Computed values

We ran PET-OMat-S+D3(BJ) (machine-learned potential) on the magnesium cadmium mercury telluride MgCd2HgTe4 (Amm2) and found that its volume of the unit cell is 550.0 Å³ and its number of formula units Z is 2.

We ran DFT-r2SCAN on Ca7SiN6 (Pbcn) and found that its unit cell volume (56 atoms) is 850.1 Å³.

We ran rigid-ion Morse (force field) on ordered Ba0.5Sr0.5ZrO3 (P4/mmm) and found that its conventional cell volume (10 atoms) is 145.8 Å³.

We ran rigid-ion Morse (force field) on the tin oxide SnO2 (Fddd) and found that its unit cell volume is 1159 Å³ and its number of atoms in the cell is 48.

When the Ba-La-Cu compound BaLaCu10 (Pmmm) is calculated with DFT-PBEsol, the unit cell volume (Z = 1) is 187.7 Å³ and the volume per atom is 15.64 Å³.

We ran DFT-PBE on antifluorite Ir2P and found that its volume of the unit cell (12 atoms) is 174.6 Å³.

When the palladium silicide Pd5Si (C2/m) is calculated with DFT-PBEsol, the cell volume V (24 atoms) is 341.0 Å³.

We ran DFT-PBE on the vanadium nitride V2N (R-3m) and found that its unit cell volume (hexagonal axes, Z = 3) is 96.38 Å³ and its volume per atom is 10.71 Å³.

When TiZrCaSrO6 (F-43m) is calculated with DFT-PBE, the unit cell volume is 523.2 Å³ and the number of formula units Z is 4.

We ran PET-MAD-S 1.6 (machine-learned potential) on Ga3AlP4 (P3m1) and found that its volume of the conventional unit cell is 162.7 Å³ and its number of formula units Z is 1.

When Li2AlO2F (P-3m1) is calculated with PET-OMAD-S (machine-learned potential), the unit-cell volume (Z = 1) is 48.09 Å³.

We ran DFT-r2SCAN on TiGeO4 (P-42_1m) and found that its conventional cell volume (Z = 2) is 118.4 Å³.

When the Mg-Ni-Cu-Ga compound MgNiCuGa (F-43m) is calculated with DFT-r2SCAN, the unit cell volume (16 atoms) is 209.4 Å³ and the volume per atom is 13.09 Å³.

We ran MACE-MPA-0 (machine-learned potential) on the scandium gallium aluminum oxide ScGa2AlO6 (C2/c) and found that its cell volume is 443.4 Å³, its number of formula units Z is 4 and its volume per atom is 11.08 Å³.

We ran DFT-r2SCAN on the Ca-Ni-In-Sn compound Ca2Ni4InSn3 (P-4m2) and found that its cell volume (10 atoms) is 197.1 Å³ and its volume per atom is 19.71 Å³.

When Ge3Si5 (Pmm2) is calculated with AM05, the conventional cell volume (8 atoms) is 169.2 Å³ and the volume per atom is 21.14 Å³.

We ran MACE-MPA-0 (machine-learned potential) on ordered Cd0.5Zn0.5Te (R3m) and found that its volume of the unit cell (hexagonal axes, 12 atoms) is 398.8 Å³.

We ran SevenNet-l3i5 (machine-learned potential) on Ba3SrZn3Br14 (P31m) and found that its unit cell volume is 662.2 Å³, its number of atoms in the cell is 21 and its volume per atom is 31.53 Å³.

We ran SevenNet-0 (machine-learned potential) on fluorite-type CoSi2 and found that its unit cell volume is 154.2 Å³, its number of atoms in the cell is 12 and its volume per atom is 12.85 Å³.

When the Pt-Au-Sn compound Pt3AuSn8 (R-3) is calculated with DFT-r2SCAN, the volume of the unit cell (hexagonal axes) is 861.1 Å³ and the number of formula units Z is 3.

We ran DFT-r2SCAN on the thallium lanthanum oxide TlLaO2 (R3m) and found that its cell volume (hexagonal axes) is 235.4 Å³ and its number of atoms in the cell is 12.

We ran DFT-PBEsol on AgSbS3 (Cmcm) and found that its volume of the conventional unit cell (Z = 4) is 421.6 Å³ and its volume per atom is 21.08 Å³.

We ran DFT-PBEsol on the lead mercury selenide PbHg5Se6 (C2/m) and found that its cell volume V (Z = 2) is 567.9 Å³.

We ran DFT-PBE on Ge2BiSb3Te8 (Pm) and found that its volume of the unit cell (Z = 1) is 439.7 Å³.

When Hg3Se2Br2 (C2/m) is calculated with r2SCAN+rVV10, the cell volume is 1617 Å³ and the number of formula units Z is 8.

We ran DFT-r2SCAN on the barium gadolinium oxide BaGdO3 (R-3c) and found that its unit cell volume (hexagonal axes) is 501.9 Å³ and its number of formula units Z is 6.

We ran r2SCAN+SOC on Tl4InBr3I2 (C2/m) and found that its unit cell volume is 788.9 Å³, its number of atoms in the cell is 20 and its volume per atom is 39.45 Å³.

We ran r2SCAN+rVV10 on the silver scandium sulfide AgScS2 (P6_3mc) and found that its cell volume V (Z = 2) is 152.5 Å³.

We ran r2SCAN+rVV10 on the potassium calcium uranium sulfide K2Ca2US6 (C2/m) and found that its unit cell volume is 608.3 Å³, its number of atoms in the cell is 22 and its volume per atom is 27.65 Å³.

We ran HSEsol on TaNi2Si2 (I4/mmm) and found that its cell volume (10 atoms) is 123.5 Å³ and its volume per atom is 12.35 Å³.

When the Mn-Ru-Ag compound Mn2RuAg (I4/mmm) is calculated with DFT-r2SCAN, the conventional cell volume is 117.8 Å³, the number of formula units Z is 2 and the volume per atom is 14.73 Å³.

When CmPN3 (P21) is calculated with DFT-r2SCAN, the unit-cell volume (10 atoms) is 132.2 Å³.